First-principles data

MgCu4Sn in F-43m by r2SCAN → rms vibrational amplitude of magnesium along a single axis at T = 298 K 0.100 Å, rms vibrational amplitude of copper along a single axis at T = 298 K 0.094 Å, rms vibrational amplitude of tin along a single axis at T = 298 K 0.087 Å
GaBa2SbO in P2_1/m by r2SCAN+rVV10 shifted to the HSE06 gap → computed onset energy in excess of the band gap E_g 0.20 eV, photon energy at which the direct absorption coefficient reaches 10 μm⁻¹ 1.70 eV, direct-transition absorption coefficient α(589 nm) 27 per μm, ideal solar cell efficiency for a 0.5 μm thick absorber with direct absorption only 13.0 %
SrY4Rh5 in P4/mmm by r2SCAN → reflectance at 450 nm 35 %, reflectance at 550 nm 44 %, reflectance at 633 nm 53 %, reflectance at 650 nm 54 %
InOCl on PdS2 by r2SCAN+rVV10 with HSE06 band edges → barrier height for electrons going from the bottom layer to the top layer -0.489 eV
Pt3Y2GeSi4 in P-4m2 by r2SCAN → real part of the dielectric constant at a wavelength of 633 nm 4.1, ε″(633 nm) 20
LaBa2S3 in C2/m by r2SCAN+rVV10 → unscreened Drude plasma energy 3.37 eV, lowest plasmon excitation energy 1.49 eV, extent of the optically clear region above the plasmon energy 1.99 eV, solar absorptance of an opaque sample 66 %, daylight transmittance of a 10 nm film 93 %, energy width ΔE of the hyperbolic window 0.00 eV
Ta2ZrHfGe2 in I4mm by r2SCAN (remark: metallic, and in good metals electrons carry most of the heat) → Pugh's ratio B/G 2.18, longitudinal speed of sound 4.75 km/s, shear wave velocity 2.54 km/s, average acoustic velocity 2.83 km/s, T_D 319 K, κ_min 0.78 W/m-K
ScYO2Se in P2_1/m by r2SCAN → splitting of the top two valence bands 0.29 eV